PaBrCl4 [Pnnm, orthorhombic]; r2SCAN+rVV10; ΔE_hull 76 meV atom⁻¹; cohesive energy of the solid 4.23 eV atom⁻¹; theoretical density 3.49 g/cm³; E_form (SOC) -1.975 eV atom⁻¹
PtS2 [R-3m, rhombohedral], sulfur vacancy defect (VS); r2SCAN+rVV10 with HSE06 band edges (remark: further charges may be stable); unpaired electron number in the q = +1 state 1; unpaired electron number in the q = 0 state 0.00; unpaired electron number in the q = -1 state 1
La2CdIn [Fm-3m, cubic]; r²SCAN; wavelength of the dip in reflectivity 410 nm; R_min at the reflectivity dip 50 %
Sr2FeTcO6 [I4/m, tetragonal]; r2SCAN+U; calculated energy band gap 0.0 eV
ScNi2Al [Pnma, orthorhombic]; r²SCAN; magnetic moment per atom 0.0 Bohr magnetons per atom
TeO3 [C2/m], at 300 K; r2SCAN+rVV10; κ-weighted median phonon group velocity for transport along the least conductive direction 1.3 km/s; median phonon lifetime (heat-carrying modes, minimum-κ direction) 40 ps
Na2MnSnS4 [I-4]; PBEsol (remark: doubtful: it relaxed to a cell whose proportions differ from the given one's by over 8%); atomic volume 25 Å^3/atom
TiNbVSn [F-43m, cubic]; r²SCAN; solar absorptivity of the opaque material 46 %; visible light transmittance of a 10 nm film 18 %; average interband ε₂ between 800 and 2500 nm 31
TbIr2B2 [Fddd]; r²SCAN; formation energy from the elements -0.9 eV atom⁻¹
Ru5Ge [P2/m, monoclinic], [010] axis strained uniaxially by +1%; r²SCAN; atomic volume 14 Å^3/atom
Ca5Ni2 [C2/c]; r²SCAN; Ni-site V_zz -1.94 ×10²¹ V/m²; nickel electric field gradient (EFG) asymmetry parameter 0.73; magnitude of the Ni quadrupole coupling constant 7.59 MHz; highest zero-field quadrupole resonance frequency of the Ni nuclei 4.12 MHz
β-Ga2O3 [C2/m], Sn on Ga's site next to interstitial H; r²SCAN; (0/2+) CTL above the VBM 3.03 eV
C10H12CuN8S2 [P21/c, monoclinic]; r2SCAN+rVV10; modulus of rigidity 6.9 GPa; elastic modulus 18.2 GPa; negative ratio of transverse to axial strain 0.32; theoretical density 1.77 g/cm³; inverse volume compressibility 14.6 GPa; universal anisotropy index A^U 1.4
AgZnSO4F [C2/c]; SevenNet-l3i5 (machine-learned potential); minimum optical phonon frequency ω_min at the Γ point (imaginary modes negative) 14.64 cm^-1
ordered Cs0.5Rb1.5ZnPb [Pm, monoclinic]; r²SCAN; Pb 6s orbital occupancy per atom 1.8; occupied Pb 6s band centre relative to the VBM -8.04 eV; Pb 6p orbital occupancy per atom 4.0; occupied Pb 6p band centre relative to the VBM -1.05 eV
Co9AlGa2 [Immm]; SevenNet-0 (machine-learned potential); atomic volume 11 Å^3/atom
LuV2O6(1 0 0) surface [P-1, triclinic], outermost layer O, subsurface O and V; r2SCAN+U; local magnetic moment of the topmost V atoms 0.72 μB
Bi2Te3 [Fmm2, orthorhombic]; HSE06+SOC; thermopower S (undoped, a direction, 300 K) -155 μV K⁻¹; thermopower S (undoped, a direction, 600 K) -98 μV K⁻¹; thermopower S (undoped, a direction, 900 K) -78 μV K⁻¹; intrinsic b-axis thermopower at room temperature 453 μV K⁻¹; intrinsic b-axis thermopower at 600 K 353 μV K⁻¹; intrinsic b-axis thermopower at 900 K 274 μV K⁻¹
As2Te2S [P-1, triclinic]; r2SCAN+rVV10; F_vib(50 K) 25 meV atom⁻¹; F_vib(100 K) 18 meV atom⁻¹; F_vib(200 K) -9 meV atom⁻¹; F_vib(298 K) -47 meV atom⁻¹; F_vib(600 K) -207 meV atom⁻¹; F_vib(1000 K) -477 meV atom⁻¹
Rh3Ga5 [P-1, triclinic]; r²SCAN; formation energy from the elements -0.6 eV atom⁻¹
ordered BeGeAs1.5P0.5 [C2, monoclinic]; r²SCAN; centroid of the Be-projected phonon DOS 493 cm^-1; centroid of the Ge-projected phonon DOS 201 cm^-1; centroid of the As-projected phonon DOS 186 cm^-1; centroid of the P-projected phonon DOS 309 cm^-1
Co2NiPt3 [Cmmm, orthorhombic]; r²SCAN; cobalt 3d density of states at the Fermi energy per eV per cobalt atom 0.94; nickel 3d density of states at the Fermi energy per eV per nickel atom 0.98; platinum 5d density of states at the Fermi energy per eV per platinum atom 0.36
Ba3In2PuO9 [P-3m1, trigonal]; r²SCAN; electron effective mass in the ab plane 20 m0; electron effective mass along c 20 m0
Ba2Pt3AuSb4 [P-4m2, tetragonal]; r2SCAN+rVV10; Ba-site V_zz -1.52 ×10²¹ V/m²; barium electric field gradient (EFG) asymmetry parameter 0.34; magnitude of the Ba quadrupole coupling constant 8.65 MHz; highest zero-field quadrupole resonance frequency of the Ba nuclei 4.41 MHz
glassy SiBON (37.3 at.% Si, 3.7 at.% B, 17.1 at.% O and 41.9 at.% N); r2SCAN+rVV10 (remark: a learned potential made the glass); harmonic lattice specific heat C_V at 100 K 0.176 kJ/(kg K); harmonic lattice specific heat C_V at 150 K 0.329 kJ/(kg K); harmonic lattice specific heat C_V at 200 K 0.472 kJ/(kg K); harmonic lattice specific heat C_V at 250 K 0.597 kJ/(kg K); harmonic lattice specific heat C_V at room temperature 0.704 kJ/(kg K); harmonic lattice specific heat C_V at 400 K 0.867 kJ/(kg K)
tetragonal PtO(1 0 1) surface; r²SCAN; surface energy 1.1 J/m2
ScNbFe4 [F-43m, cubic]; r²SCAN; scandium 3d density of states at the Fermi energy per eV per scandium atom 0.52; niobium 4d density of states at the Fermi energy per eV per niobium atom 0.87; iron 3d density of states at the Fermi energy per eV per iron atom 0.48
amorphous Hf48Nb22La20Ti10 oxide; r2SCAN+rVV10 (remark: a learned potential made the glass); mass per unit volume 7.20 g/cm³
CuAu(101)/silica(100) (rutile type); r2SCAN+rVV10 with HSE06 band edges; n-type barrier height 2.49 eV
Au5In2 [C2/m, monoclinic]; r²SCAN; unscreened intraband plasma energy 6.73 eV; minimum principal-axis bare plasma energy ħω_p,min 5.98 eV; −Re(ε)/Im(ε) at a wavelength of 633 nm 1.2; solar absorptivity of the opaque material 22 %; visible light transmittance of a 10 nm film 23 %; spectral width of the hyperbolic regime 0.00 eV
Bi2MnCrO6 [P1, triclinic]; r2SCAN+U; conduction-band effective mass 1.00 m0
NaBaZr2O6 [P4/mmm, tetragonal], at the lattice parameters of NaBaNb2O6; PBEsol; mean density of states in a window of roughly ±0.2 eV centred on E_F 0.707 states/eV per atom